First-principles data

Calculations on CrSmTeO6 (space group P-31c) with r2SCAN+U yield a largest sphere-integrated spin magnetic moment (4f moments omitted) of 2.43 μ_B. Calculations on SmCu3Fe4O12 (space group Im-3) with r2SCAN+U yield a largest sphere-integrated spin magnetic moment (4f moments omitted) of 3.90 μ_B and a total energy of the lowest non-AM ordering minus that of the lowest AM ordering of -56 meV per magnetic atom.